r2SCAN+rVV10 run on La5As4S (I4/mmm) finished: cell volume V (Z = 2) = 572.4 Å³, volume per atom = 28.62 Å³
DFT-r2SCAN run on V₆MoMn (Cmmm, No. 65) finished: cell volume V (Z = 2) = 210.2 Å³
SevenNet-l3i5 (machine-learned potential) run on LaBiAl₂O₆ (P4/mmm, No. 123) finished: cell volume V (10 atoms) = 110.1 Å³, volume per atom = 11.01 Å³
MACE-MPA-0 (machine-learned potential) run on Ag3InAl2Se6 (I-4) finished: cell volume V = 1276 Å³, number of formula units Z = 4